Calculated properties

We ran DFT-PBE on zinc-blende InSb (space group F-43m) and found that its volume of the conventional unit cell is 292.3 Å³ and its number of atoms in the cell is 8.

We ran DFT (LDA) on SnSO3 (space group P21/m) and found that its conventional cell volume (10 atoms) is 133.5 Å³.

We ran MACE-MPA-0 (machine-learned potential) on ZrSnSr2O6 (space group #87) and found that its cell volume V is 280.7 Å³ and its number of atoms in the cell is 20.

We ran r2SCAN+D3(BJ) on ZrICl (space group #12) and found that its volume of the conventional unit cell (12 atoms) is 324.3 Å³.